Calculated properties

Hf3WOs2N [Fd-3m, no. 227] / r2SCAN meta-GGA / total spin moment: 0.00 μB per formula unit
TlCuCoWO6 [P1, no. 1] / r2SCAN+U (remark: the magnetic order is undecided) / total spin moment: 0.00 μB per formula unit